| formula | space group | functional | result |
|---|---|---|---|
| PdNi6AgIn4 | Pmm2 | SevenNet-0 (machine-learned potential) | conventional cell volume (12 atoms) 199.9 Å³ |
| Sr5Bi2O2 | P4/mmm | r²SCAN | unit-cell volume (Z = 1) 261.5 Å³ |